First-principles data

| Formula | Symmetry | Functional | Result |
|---|---|---|---|
| monoclinic AlAgAs₂P₂ | C2 | PBEsol | volume of the unit cell 244.3 Å³; number of formula units Z 2 |
| SrSi2 | P6/mmm | r2SCAN | volume of the unit cell 68.28 Å³; number of formula units Z 1; volume per atom 22.76 Å³ |
| monoclinic AuRbCs₃I₂Cl | Pm | PBEsol | volume of the unit cell (Z = 1) 379.3 Å³ |
| trigonal Sn₂TiBa₃O₉ | P3̄m1 | PBEsol | volume of the unit cell (Z = 1) 202.3 Å³ |
| orthorhombic NiPtGe₂ | Pmc2₁ | PBE | volume of the unit cell (8 atoms) 122.3 Å³; volume per atom 15.29 Å³ |
| rhombohedral COTe | R3m | rVV10 | volume of the unit cell (hexagonal axes, Z = 3) 236.0 Å³ |
| hexagonal W₂P₃ | P6̄m2 | HSE12s | volume of the unit cell 76.66 Å³; number of atoms in the cell 5 |
| zinc-blende CdSe | F-43m | Stillinger-Weber (force field) | volume of the unit cell 221.4 Å³; number of formula units Z 4 |
| Sc2H2FBr3 | P3m1 | r2SCAN+D3(BJ) | volume of the unit cell (8 atoms) 134.5 Å³; volume per atom 16.81 Å³ |
| orthorhombic BiNbTi₂Zr₄ | Amm2 | PET-OMat-S (machine-learned potential) | volume of the unit cell (16 atoms) 341.9 Å³ |
| monoclinic FePS | P2₁/c | PET-OMat-S (machine-learned potential) | volume of the unit cell (12 atoms) 158.3 Å³ |
| trigonal Ge₃Pb₂C₃ | P3m1 | PBE | volume of the unit cell (Z = 1) 140.7 Å³; volume per atom 17.58 Å³ |
| rhombohedral In₄C₂Ge | R3m | LDA | volume of the unit cell (hexagonal axes) 412.1 Å³; number of formula units Z 3 |
| rhombohedral NiTaSi₄ | R3̄m | MACE-MPA-0 (machine-learned potential) | volume of the unit cell (hexagonal axes, 18 atoms) 263.5 Å³ |
| hexagonal Be₃SrO₄ | P6̄2c | r2SCAN | volume of the unit cell 162.6 Å³; number of atoms in the cell 16 |
| tetragonal Co₆MoNb | P4/mmm | PBE | volume of the unit cell 94.34 Å³; number of formula units Z 1 |
| RbLaO2 | R3m | revTPSS | volume of the unit cell (hexagonal axes) 239.4 Å³; number of formula units Z 3 |
| La2C2N4O | C2/c | PBEsol | volume of the unit cell (36 atoms) 485.6 Å³; volume per atom 13.49 Å³ |
| monoclinic PtRuGeSi | P2₁ | r2SCAN | volume of the unit cell 112.6 Å³; number of atoms in the cell 8 |
| trigonal SnSi₅C₆ | P31m | PET-OMat-S (machine-learned potential) | volume of the unit cell (Z = 1) 136.0 Å³; volume per atom 11.33 Å³ |
| orthorhombic PuZnCsTe₃ | Cmcm | r2SCAN+rVV10 | volume of the unit cell (24 atoms) 880.3 Å³ |
| tetragonal Ga₄GeO₄ | I4̄ | r2SCAN | volume of the unit cell (Z = 2) 280.9 Å³ |
| orthorhombic CdSrBaBr₆ | Imm2 | HSE06 | volume of the unit cell (18 atoms) 612.0 Å³ |
| tetragonal GaTi₂LaC | P4/mmm | PBEsol | volume of the unit cell (Z = 1) 91.36 Å³; volume per atom 18.27 Å³ |